Calculated properties

Calculations on RuCuAl4 (No. 97) with optB88-vdW yield a volume of the unit cell of 189.9 Å³ and a number of formula units Z of 2.